| Formula | Symmetry | System | Method | Remark | Formation energy with the Fermi level at midgap [eV] |
|---|---|---|---|---|---|
| ZnCu2SiTeS3 | Cm, no. 8 | missing copper atom (VCu), growth conditions most conducive to defect formation | r2SCAN with HSE06 band edges | - | -0.10 |
| AgBaP3O9 | P212121, no. 19 | carbon incorporated on the oxygen sublattice (CO), 4a site at x = 0.08, y = 0.4, z = 0.77, growth conditions giving the lowest defect formation energy | r2SCAN with HSE06 band edges | further charges may be stable | 4.42 |
| Sc2Pr2BaO7 | P42/mnm, no. 136 | missing praseodymium atom (VPr), growth conditions most conducive to defect formation | r2SCAN with HSE06 band edges | further charges may be stable | 0.69 |
| Na2LiN3H6 | P42/m, no. 84 | terbium incorporated on the sodium sublattice (TbNa), 2a site at x = 0, y = 0, z = 0, in equilibrium with the competing phases the host would decompose into | r2SCAN with HSE06 band edges | further charges may be stable | -0.98 |
| GaCdON | Pca21, no. 29 | carbon incorporated on the oxygen sublattice (CO), chemical potentials set by the host's decomposition products | r2SCAN with HSE06 band edges | further charges may be stable | 3.24 |
| Ca4AsPO | I4mm, no. 107 | neodymium incorporated on the calcium sublattice (NdCa), 2a site at x = 0, y = 0, z = 0.35, growth conditions giving the lowest defect formation energy | r2SCAN with HSE06 band edges | - | -0.12 |
| BaS3 | P-421m | P on S's site, site 2c at 0 0.5 0.21, in the growth that favours it most | r2SCAN+rVV10 with HSE06 band edges | - | 1.85 |
| MgBa4Si2N6 | Fddd, no. 70 | missing silicon atom (VSi), growth conditions most conducive to defect formation | r2SCAN with HSE06 band edges | - | 3.47 |
| BeCd4S5 | I-4, no. 82 | lithium incorporated on the beryllium sublattice (LiBe), growth conditions most conducive to defect formation | r2SCAN with HSE06 band edges | - | 0.39 |
| orthorhombic lanthanum gallium oxide | - | missing oxygen atom (VO), position 8d, fractional coordinates 0.23, 0.54, 0.73, growth limit with the lowest E_form for this defect | r2SCAN with HSE06 band edges | further charges may be stable | 0.67 |
| TiAl2MgO6 | R3, no. 146 | gallium incorporated on the titanium sublattice (GaTi), growth conditions most conducive to defect formation | r2SCAN with HSE06 band edges | further charges may be stable | 0.43 |
| pectolite (NaCa2Si3O9H) | - | missing silicon atom (VSi), 2i, frac. coords. 0.15 0.55 0.78, growth conditions minimizing the defect's E_form | r2SCAN with HSE06 band edges | - | 4.24 |